DFT results

Calculations on rhombohedral Ti3AgSe6 in #148 with DFT-r2SCAN yield an energy of formation of -1.15 eV/atom.
Calculations on triclinic InSeO4H in #2 with DFT-r2SCAN yield an energy of formation of -1.26 eV/atom.
With r²SCAN+U+rVV10, we obtain for CsCdMnCl5 in C2/c an energy of formation of -1.67 eV/atom.
Calculations on orthorhombic Cu5Mg3 in #65 with DFT-r2SCAN yield an energy of formation of -0.01 eV/atom.
With r²SCAN+rVV10, we obtain for Au2SCl2 in P-1 an energy of formation of -0.30 eV/atom.
Calculations on monoclinic Ag3RbTe2 in #12 with DFT-r2SCAN yield an energy of formation of -0.47 eV/atom.
Calculations on tetragonal FeCs3O4 in #139 with DFT (LDA) (remark: doubtful: it includes the strain energy of another functional's geometry) yield an energy of formation of -1.43 eV/atom.
Calculations on V2IrGe in P21/m with DFT-r2SCAN yield an energy of formation of -0.42 eV/atom.